{"formula": "Ce2Si7", "sg": "Cmmm, no. 65", "xc": "r²SCAN", "modulus of rigidity (G) [GPa]": 63.9, "Young's modulus [GPa]": 158, "Poisson coefficient": 0.24, "density ρ [g/cm3]": 5.10, "modulus of hydrostatic compression [GPa]": 97.9, "AU": 0.71}
{"formula": "KBaSbO4", "sg": "I4mm", "xc": "r²SCAN", "convex hull distance ΔE_hull [meV per atom]": 0.0, "atomisation energy per atom [eV atom⁻¹]": 4.58, "density ρ [g/cm3]": 5.52, "E_form (SOC) [eV atom⁻¹]": -2.177}
{"formula": "Ba3In4Zn2", "sg": "C2/m, no. 12", "xc": "r²SCAN", "E_f [eV atom⁻¹]": -0.49}
{"formula": "CsK3Te6U2", "sg": "C2/m, no. 12", "xc": "r2SCAN+rVV10", "6d-projected local density of states at the Fermi level per eV per uranium atom": 0.051, "5f-projected local density of states at the Fermi level per eV per uranium atom": 0.81, "5s-projected local density of states at the Fermi level per eV per tellurium atom": 0.004, "5p-projected local density of states at the Fermi level per eV per tellurium atom": 0.056}
{"formula": "CdI4S8Sb6", "sg": "P-1, no. 2", "xc": "r2SCAN+rVV10", "modulus of rigidity (G) [GPa]": 10.5, "Young's modulus [GPa]": 27.1, "Poisson coefficient": 0.29, "density ρ [g/cm3]": 4.89, "modulus of hydrostatic compression [GPa]": 21.0, "AU": 0.93, "experiment": "CdI4S8Sb6 (triclinic): density 4.86 g/cm³ (calculated from X-ray cell)"}
{"formula": "Br6PuTh", "sg": "R-3, no. 148", "xc": "r2SCAN+U", "number of electrons in occupied 6d states per Th atom": 2.0, "number of electrons in occupied 5f states per Th atom": 0.6, "occupied Th 5f band center relative to the valence band maximum [eV]": -4.31, "number of electrons in occupied 6d states per Pu atom": 1.3, "number of electrons in occupied 5f states per Pu atom": 5.9, "occupied Pu 5f band center relative to the valence band maximum [eV]": -0.44}
{"formula": "Y6ZnSe5", "sg": "C2/m", "xc": "r²SCAN", "plasma frequency [eV]": 3.34, "rms electron group velocity at EF [×10⁵ m/s]": 5.76, "bulk resistivity × electron mean free path [×10⁻¹⁶ Ω m²]": 25.9, "ωp,min [eV]": 3.13, "maximum plasma energy ħω_p [eV]": 3.47, "best-axis ρλ [×10⁻¹⁶ Ω m²]": 23.7}
{"formula": "D03 Fe3Si", "case": "double counting: fixed, kelvin: 600", "xc": "r2SCAN+DMFT at 600 K with a fixed double counting, paramagnetic", "band gap of the paramagnetic state from DMFT [eV]": 0.0, "experiment": "Fe3Si (Fm-3m): band gap 0 eV (metallic, no gap)"}